DFT results

Calculations on orthorhombic Ga₂RhY₅ (Pbam) with r2SCAN meta-GGA yield a field gradient Vzz (Rh) of -14.8 ×10²¹ V/m², a field gradient's asymmetry (Rh) of 0.24, a field gradient Vzz (Ga) of 5.94 ×10²¹ V/m², a field gradient's asymmetry (Ga) of 0.04, a quadrupole coupling size (Ga) of 24.5 MHz and a highest NQR line (Ga) of 12.3 MHz.